Computed values

crystal  symmetry  functional  result  measured
La2NiSnO6  R-3, no. 148  r2SCAN+U  E_above_hull 20 meV/atom; ρ 7.12 g/cm3; ΔEf with SOC -2.767 eV atom⁻¹  -
Ba2CaO2Cl2  I4/mmm, no. 139  DFT-r2SCAN  E_above_hull 29 meV/atom; cohesive energy of the solid 5.05 eV atom⁻¹; ρ 4.38 g/cm3  -
Rb2RhNp3O12  P-1, no. 2  DFT-r2SCAN  E_above_hull 67 meV/atom; cohesive energy of the solid 5.52 eV atom⁻¹; ρ 6.26 g/cm3; ΔEf with SOC -2.553 eV atom⁻¹  -
TlHSeO4  P2_1/m, no. 11  DFT-r2SCAN  E_above_hull 27 meV/atom; cohesive energy of the solid 3.46 eV atom⁻¹; ρ 5.37 g/cm3; ΔEf with SOC -0.811 eV atom⁻¹  -
Rb2Ag2MgCl6  R-3m  r2SCAN+rVV10  E_above_hull 95 meV/atom; cohesive energy of the solid 3.23 eV atom⁻¹; ρ 3.37 g/cm3  -
hexagonal Ge2Sb2Te5  P-3m1  r2SCAN+rVV10  E_above_hull 17 meV/atom; cohesive energy of the solid 3.00 eV atom⁻¹; ρ 6.34 g/cm3; ΔEf with SOC -0.078 eV atom⁻¹  density = 6.441 g/cm³ (trigonal, X-ray density), formation enthalpy = -96.16 kJ/mol (layered tetradymite-like, 298 K, silver-saturated, extrapolated from 455-505 K, EMF of galvanic cells)
SnSiS3  P2_1/c, no. 14  r2SCAN+rVV10  E_above_hull 0.0 meV/atom; cohesive energy of the solid 4.17 eV atom⁻¹; ρ 3.34 g/cm3; ΔEf with SOC -0.661 eV atom⁻¹  -
KCuNiF6  Imma, no. 74  r2SCAN+U  E_above_hull 20 meV/atom; ρ 3.59 g/cm3  -